Simulation summary

formula	space group	method	result
U2AgCs2S6	C2/m, no. 12	r²SCAN+rVV10	electron density of states mass 5.5 m_e; effective density of conduction states at 300 K 3.2e+20 per cm³; distance to the next conduction band of its spin 0.00 eV; distance to the conduction bottom of the other spin 0.95 eV; hole mass 1.1 m_e; hole density of states mass 1.6 m_e
HfMg2As	P-3m1, no. 164	r²SCAN+rVV10	net moment 0.0 μB/atom